Computed values

Formula  Symmetry  System  Theory  Result
Cu2ZnO4  I4_1/amd, #141  at 300 K  r²SCAN  median heat-carrier speed in the least thermally conductive direction 1.8 km s⁻¹; median phonon scattering time for heat-carrying modes in the direction of poorest heat conduction 50 ps
Ba2YScS5  Cmc2_1, #36  at 300 K  r²SCAN+rVV10  median group velocity of heat-carrying phonons along the direction of highest thermal conductivity 1.7 km s⁻¹; median τ_ph (heat carriers, highest-κ direction) 9.2 ps
W3MoTe2Se6  P-6m2, #187  at 300 K  r²SCAN+rVV10  median heat-carrier speed in the least thermally conductive direction 1.3 km s⁻¹; median phonon scattering time for heat-carrying modes in the direction of poorest heat conduction 160 ps
InVO4  Pnc2  at 600 K  r²SCAN  median heat-carrier speed in the least thermally conductive direction 1.9 km s⁻¹; median phonon scattering time for heat-carrying modes in the direction of poorest heat conduction 1.8 ps
niobium(IV) bromide  C2/m, #12  at 300 K  r²SCAN+rVV10  median heat-carrier speed in the least thermally conductive direction 0.98 km s⁻¹; median phonon scattering time for heat-carrying modes in the direction of poorest heat conduction 12 ps
DyBi2O4I  P4/mmm, #123  at 600 K  r²SCAN  median group velocity of heat-carrying phonons along the direction of highest thermal conductivity 1.7 km s⁻¹; median τ_ph (heat carriers, highest-κ direction) 3.9 ps
GaRhS3  Pnma, #62  at 300 K  r²SCAN  median heat-carrier speed in the least thermally conductive direction 1.6 km s⁻¹; median phonon scattering time for heat-carrying modes in the direction of poorest heat conduction 82 ps
V2O5  C2/m  at 300 K  r²SCAN+rVV10  median group velocity of heat-carrying phonons along the direction of highest thermal conductivity 3.2 km s⁻¹; median τ_ph (heat carriers, highest-κ direction) 5.8 ps
CsP7  Pbcm, #57  at 600 K  r²SCAN+rVV10  median heat-carrier speed in the least thermally conductive direction 1.3 km s⁻¹; median phonon scattering time for heat-carrying modes in the direction of poorest heat conduction 3.2 ps
CaCuVTe3  P2_1/m, #11  at 300 K  r²SCAN+rVV10  median group velocity of heat-carrying phonons along the direction of highest thermal conductivity 1.3 km s⁻¹; median τ_ph (heat carriers, highest-κ direction) 4.4 ps
epsilon-bismuth trioxide  -  at 300 K  r²SCAN  median group velocity of heat-carrying phonons along the direction of highest thermal conductivity 1.4 km s⁻¹; median τ_ph (heat carriers, highest-κ direction) 7.4 ps
rhodium sulphate  R-3, #148  at 600 K  r²SCAN  v_median of heat-carrying phonons 2.8 km s⁻¹
NaDyS2  R-3m, #166  at 300 K  r²SCAN  median group velocity of heat-carrying phonons along the direction of highest thermal conductivity 1.7 km s⁻¹; median τ_ph (heat carriers, highest-κ direction) 8.2 ps
CaAsP  Pm, #6  at 600 K  r²SCAN  median group velocity of heat-carrying phonons along the direction of highest thermal conductivity 2.2 km s⁻¹; median τ_ph (heat carriers, highest-κ direction) 2.5 ps
NiSiSe3  C2/m, #12  at 600 K  r²SCAN+rVV10  median heat-carrier speed in the least thermally conductive direction 1.0 km s⁻¹; median phonon scattering time for heat-carrying modes in the direction of poorest heat conduction 14 ps
LaZnSbO  P4/nmm, #129  at 600 K  r²SCAN  median heat-carrier speed in the least thermally conductive direction 1.3 km s⁻¹; median phonon scattering time for heat-carrying modes in the direction of poorest heat conduction 7.7 ps